First-principles data

Formula	Symmetry	Method	Result
CRb	Immm	PET-OMat-S (machine-learned potential)	volume of the unit cell 249.4 Å³; number of atoms in the cell 8
N₂OTi₂	I4/mmm	r²SCAN	volume of the unit cell 141.5 Å³; number of atoms in the cell 10; volume per atom 14.15 Å³
lithium arsenide (Li₃As)	Fm3̄m	PBEsol	volume of the unit cell 224.5 Å³; number of formula units Z 4
AlGaN₂	Pmc2₁	PBEsol	volume of the unit cell (8 atoms) 87.29 Å³
CrB-type GeY	-	mBEEF	volume of the unit cell (8 atoms) 180.5 Å³
TiAl	P-6m2	SG4	volume of the unit cell (Z = 1) 32.51 Å³
silver bismuth telluride (AgBiTe₂)	P4/mmm	PBEsol	volume of the unit cell (4 atoms) 114.0 Å³; volume per atom 28.49 Å³
F₄Rb₂Ta	Fmmm	HSE06	volume of the unit cell 538.4 Å³; number of atoms in the cell 28